Calculated properties

r2SCAN+U shifted to the HSE06 gap run on MnTaNbO6 (space group P42nm) finished: direct optical absorption onset E_onset at 1 μm⁻¹ = 2.98 eV, calculated absorption onset energy minus bandgap = 0.23 eV, direct optical absorption onset E_onset at 10 μm⁻¹ = 3.25 eV, direct absorption coefficient at 589 nm = 0.00 per μm, ideal solar cell efficiency η (thickness L = 0.5 μm, direct absorption) = 4.6 %
r2SCAN shifted to the HSE06 gap run on TbCl2F (space group C2/c) (remark: 4f levels left out) finished: direct optical absorption onset E_onset at 1 μm⁻¹ = 6.38 eV, calculated absorption onset energy minus bandgap = 0.08 eV, direct optical absorption onset E_onset at 10 μm⁻¹ = 6.68 eV, direct absorption coefficient at 589 nm = 0.00 per μm, ideal solar cell efficiency η (thickness L = 0.5 μm, direct absorption) = 0.0 %
r2SCAN shifted to the HSE06 gap run on Li2B2S7 (space group C2/c) finished: direct optical absorption onset E_onset at 1 μm⁻¹ = 3.45 eV, calculated absorption onset energy minus bandgap = 0.22 eV, direct optical absorption onset E_onset at 10 μm⁻¹ = 3.93 eV, direct absorption coefficient at 589 nm = 0.00 per μm, ideal solar cell efficiency η (thickness L = 0.5 μm, direct absorption) = 1.4 %
r2SCAN+rVV10 shifted to the HSE06 gap run on C11H22INO2 (space group P21) finished: direct optical absorption onset E_onset at 1 μm⁻¹ = 5.69 eV, calculated absorption onset energy minus bandgap = 0.01 eV, direct optical absorption onset E_onset at 10 μm⁻¹ = 5.97 eV, direct absorption coefficient at 589 nm = 0.00 per μm, ideal solar cell efficiency η (thickness L = 0.5 μm, direct absorption) = 0.0 %